r2SCAN+rVV10 predicts that amorphous Al67Si17La16 oxide (remark: a learned potential made the glass; this method failed its lab check; its conductivities tend to be low) has an Allen-Feldman thermal conductivity at 100 K of 0.429 W/(m·K), an Allen-Feldman thermal conductivity at 150 K of 0.644 W/(m·K), an Allen-Feldman thermal conductivity at 200 K of 0.804 W/(m·K), an Allen-Feldman thermal conductivity at 250 K of 0.921 W/(m·K), an Allen-Feldman thermal conductivity at 400 K of 1.12 W/(m·K) and an Allen-Feldman thermal conductivity at 500 K of 1.18 W/(m·K).